HSE06+SOC run on MgZn(SO4)2 in P21/c, negative charge carriers (e⁻) finished: thermopower S with 1e+18 carriers/cm³ at 600 K = -504 uV/K, thermopower S with 1e+19 carriers/cm³ at 600 K = -309 uV/K, thermopower S with 1e+20 carriers/cm³ at 600 K = -133 uV/K
r²SCAN run on Ti2GeC MAX phase (10-11) surface, Ge termination above Ti and C finished: E_vac − E_F = 4.13 eV
r²SCAN run on LaMg2Pt in Cmcm finished: bare plasma frequency ω_pl = 3.24 eV, rms band velocity at the Fermi level = 4.17 ×10⁵ m/s, interconnect figure of merit ρλ = 21.5 ×10⁻¹⁶ Ω m², minimum plasma frequency = 2.14 eV, max. plasma freq. = 4.24 eV, resistivity–mean free path product along the best axis = 13.8 ×10⁻¹⁶ Ω m²
r²SCAN run on LaRhIrGe2 in I-4m2 finished: rigidity modulus = 79.5 GPa, tensile modulus = 199 GPa, ν = 0.25, mass per unit volume = 10.3 g/cm3, bulk modulus −V(∂P/∂V) = 131 GPa, universal elastic anisotropy index = 0.29
r²SCAN run on TaW4MoN6 in P-6m2, -1.5% biaxial strain in the (11-20) plane finished: lattice parameter a = 2.853 angstrom, c = 17.03 angstrom, mass per unit volume = 14.97 g/cm3, average nearest-neighbor distance ⟨d_NN⟩ = 2.156 angstrom, smallest first-neighbour distance of tantalum = 2.189 angstrom, longest Ta–X distance (X = first-shell neighbor) = 2.204 angstrom
HSE06 run on Hf2NiAl in Pmm2 finished: formation enthalpy = -0.28 eV atom⁻¹
r²SCAN run on SnP in P4/mmm finished: unscreened Drude plasma energy = 5.25 eV, lowest unscreened intraband plasma energy over electric-field directions = 4.11 eV, lowest plasmon energy = 16.08 eV, opaque-surface solar absorptance α_sol = 39 %, visible light transmittance of a 10 nm film = 10 %, hyperbolic bandwidth = 0.00 eV
r2SCAN+rVV10 run on Cs2TeAt6 in Fm-3m finished: hull distance = 0.0 meV per atom, mass per unit volume = 6.43 g/cm3, ΔH_f (incl. SOC) = -0.730 eV atom⁻¹
r2SCAN+rVV10 run on RbSrSbCl6 in P312 finished: ab-plane hole mass = 14 mₑ, hole mass parallel to the c-axis = 5.1 mₑ
PET-OMat-S (machine-learned potential) run on Ca3ZnO in Pm-3m finished: K_0 = 45 GPa
r2SCAN+U run on Sr2YWO6 in C2/m finished: elastic stiffness C44 = 56.9 GPa, elastic stiffness C55 = 89.2 GPa, elastic stiffness C66 = 40.3 GPa, elastic stiffness C15 = 19.3 GPa, elastic stiffness C25 = -25.4 GPa, elastic stiffness C35 = -21.9 GPa
r2SCAN+SOC run on RbBiSiS4 in P21/c finished: intrinsic σ/τ along the most conductive axis at 900 K = 0.00016 ×10¹⁸ per Ω m s, undoped electrical conductivity normalised by relaxation time τ (second principal axis, 900 K) = 0.00011 ×10¹⁸ per Ω m s, σ/τ (no doping, third principal direction, T = 900 K) = 1e-05 ×10¹⁸ per Ω m s